crystal; symmetry; case; theory; result
monoclinic Rb2SrThS4; No. 10; Ho atom occupying a Th lattice site, defect formation energy minimized over growth conditions; r2SCAN+rVV10 with HSE06 band edges; "ΔE_f(q = +1) with the Fermi energy at the VBM 0.73 eV; ΔE_f(q = 0) with the Fermi energy at the VBM 0.96 eV; ΔE_f(q = -1) with the Fermi energy at the VBM 1.85 eV"
ErHPo; P-6m2; -; r²SCAN; "valence-band hole effective mass within the ab plane 0.19 m₀; m_h* along c 1.0 m₀"
Pa2Fe3Co; Cmcm; wavelength: 633, thickness: 10; r²SCAN; "lowest principal plasma energy 1.60 eV; ratio of the second-largest to the largest principal plasma energy 0.83; reflectivity R(λ = 633 nm) 62 %; −ε′/ε″ (633 nm) 0.00; lightness L* 83; CIELAB red–green component -1"
tetragonal CaMg14Hf; No. 123; -; r²SCAN; "mean Bader effective charge Q_B of Ca 1.15 e; mean Bader effective charge Q_B of Mg 0.30 e; mean Bader effective charge Q_B of Hf -5.31 e"
CaCu4ZnGa2; R-3m; -; r²SCAN; "C_abs/V of a small sphere in water (400–700 nm) 25 μm²/μm³; C_abs/V of a small sphere in water (700–1350 nm) 2.2 μm²/μm³"
orthorhombic IrPd2Ga2; No. 65; -; r²SCAN; "mean Bader effective charge Q_B of Ir -0.91 e; mean Bader effective charge Q_B of Pd -0.36 e; mean Bader effective charge Q_B of Ga 0.81 e"
monoclinic ordered Ba0.2Ca0.8Te; No. 12; hole carriers; r2SCAN with spin–orbit coupling; "S (300 K, doping 1e+18 cm⁻³) 455 μV K⁻¹; S (300 K, doping 1e+19 cm⁻³) 262 μV K⁻¹; S (300 K, doping 1e+20 cm⁻³) 99 μV K⁻¹; S (300 K, doping 1e+21 cm⁻³) 23 μV K⁻¹"
bilayer with WSeTe on top of platinum disulfide; -; -; r2SCAN+rVV10 with HSE06 band edges; ΔE_c (WSeTe relative to PtS2) 0.986 eV